Calculated properties

r2SCAN meta-GGA gives Cu5La4Pt2 [P2/m, No. 10] an average partial charge on lanthanum by Bader partitioning of 1.46 e, an average partial charge on platinum by Bader partitioning of -1.31 e and an average partial charge on copper by Bader partitioning of -0.64 e.
r2SCAN meta-GGA predicts that Fe3GaGe2 [P6/mmm] (remark: without LO-TO splitting) has a maximum zone-center phonon frequency (no LO-TO splitting) of 315 cm⁻¹.
r2SCAN meta-GGA predicts that a neutral Ta vacancy in NNi2Ta4 [Fd-3m, No. 227] (48f (0.44, 0.12, 0.12), under tantalum-rich growth conditions) has an E_f of 3.45 eV.
r2SCAN+D3(BJ) gives In3GaTeSe3 [Pm] (Pm order with 39% unlike pairs) (remark: doubtful: it includes the strain energy of another functional's geometry) an E_form of -0.57 eV atom⁻¹.
rMS-RPBEl gives Cd2InSn [P2_1/m, No. 11] a near-Fermi-level density of states (DOS, window half-width ≈ 0.4 eV) of 0.416 states/eV per atom.
r2SCAN+U shifted to the HSE06 gap predicts that CaCoF6K2 [P2/m, No. 10] has a static index of refraction (electronic only) of 1.45, an electronic contribution to the dielectric constant of 2.09, a refractive index at 589 nm of 1.45, a long-wavelength birefringence of 0.006, a birefringence (λ = 589 nm) of 0.007 and an Abbe coefficient of 88.
r2SCAN meta-GGA predicts that Pt2Ru3V4 [C2/m, No. 12] has a magnon bandwidth W of 258 meV.
r2SCAN+U predicts that Rb2Pu(BO3)2 [R-3m] has an E_form of -2.79 eV atom⁻¹.
r2SCAN+U predicts that BiNi2O10Sr5 [I4/mmm, No. 139] has an average partial charge on strontium by Bader partitioning of 1.58 e, an average partial charge on bismuth by Bader partitioning of 1.74 e, an average partial charge on nickel by Bader partitioning of 1.45 e and an average partial charge on oxygen by Bader partitioning of -1.25 e.
r2SCAN+SOC gives electrons in alpha-TeO2 [P41212] a thermopower at room temperature for a doping level of 1e+18 cm⁻³ of -658 μV K⁻¹, a thermopower at room temperature for a doping level of 1e+19 cm⁻³ of -460 μV K⁻¹, a thermopower at room temperature for a doping level of 1e+20 cm⁻³ of -265 μV K⁻¹ and a thermopower at room temperature for a doping level of 1e+21 cm⁻³ of -96 μV K⁻¹.
r2SCAN meta-GGA predicts that AlSr6Zn5 [Cmmm, No. 65] has an elastic modulus c11 of 57.4 GPa, an elastic modulus c12 of 8.5 GPa, an elastic modulus c13 of 18.8 GPa, an elastic modulus c22 of 57.0 GPa, an elastic modulus c23 of 18.9 GPa and an elastic modulus c33 of 48.4 GPa.
HSE06 hybrid DFT gives As2BaCdK2 [Pmc2_1, No. 26] a calculated minimum direct energy gap of 0.79 eV and a bandgap calculated with spin–orbit coupling (SOC) of 0.73 eV.
r2SCAN+rVV10 gives Ni16P4Se14Y3 [P-3, No. 147] (NM calculation) a volume of 18.7 Å³ per atom.
r2SCAN meta-GGA predicts that NiRuScZn [F-43m, No. 216] has an imaginary dielectric function ε_2 (interband only) at 0.5 eV of 70, an imaginary dielectric function ε_2 (interband only) at 0.75 eV of 30, an imaginary dielectric function ε_2 (interband only) at 1 eV of 29, an imaginary dielectric function ε_2 (interband only) at 1.25 eV of 31, an imaginary dielectric function ε_2 (interband only) at 1.5 eV of 21 and an imaginary dielectric function ε_2 (interband only) at 2 eV of 19.
r2SCAN with HSE06 band edges predicts that an O vacancy in MgMoO6Sr2 [I4/m, No. 87] (Wyckoff position 8h (0.22, 0.29, 0), at the chemical potential limit most favourable to the defect) (remark: further charges may be stable) has an E_form (E_F at midgap) of -1.52 eV.
HSE06+SOC gives electrons in As4Ga2MgSn [I-42m, No. 121] a thermopower at room temperature for a doping level of 1e+18 cm⁻³ of -177 μV K⁻¹, a thermopower at room temperature for a doping level of 1e+19 cm⁻³ of -56 μV K⁻¹ and a thermopower at room temperature for a doping level of 1e+20 cm⁻³ of -48 μV K⁻¹.